{"compound": "MoMnGaN", "space_group": "P-3m1, No. 164", "method": "DFT (r2SCAN)", "remark": "metallic, and in good metals electrons carry most of the heat", "bulk/shear modulus ratio": 2.33, "vl [km/s]": 5.61, "shear-wave speed cs [km/s]": 2.93, "average sound speed v_avg [km/s]": 3.28, "Debye temperature [K]": 424, "minimum phonon thermal conductivity [W/m·K]": 1.2}
{"compound": "PdPt9Ga2", "space_group": "P4/mmm, No. 123", "method": "DFT (r2SCAN)", "remark": "metallic, and in good metals electrons carry most of the heat", "bulk/shear modulus ratio": 4.10, "vl [km/s]": 4.18, "shear-wave speed cs [km/s]": 1.79, "average sound speed v_avg [km/s]": 2.03, "Debye temperature [K]": 244, "minimum phonon thermal conductivity [W/m·K]": 0.71}
{"compound": "CsNaHgSe2", "space_group": "Cmme, No. 67", "method": "r2SCAN+rVV10", "bulk/shear modulus ratio": 1.92, "vl [km/s]": 2.41, "shear-wave speed cs [km/s]": 1.34, "average sound speed v_avg [km/s]": 1.49, "Debye temperature [K]": 139, "minimum phonon thermal conductivity [W/m·K]": 0.28}
{"compound": "Tl2S", "space_group": "P31m", "method": "r2SCAN+rVV10", "bulk/shear modulus ratio": 2.09, "vl [km/s]": 2.09, "shear-wave speed cs [km/s]": 1.13, "average sound speed v_avg [km/s]": 1.26, "Debye temperature [K]": 122, "minimum phonon thermal conductivity [W/m·K]": 0.26}